First-principles data

According to PBEsol, orthorhombic GeSc₂Se₂Te₂ (#44) has a unit-cell volume of 354.6 Å³ and a number of atoms in the cell of 14.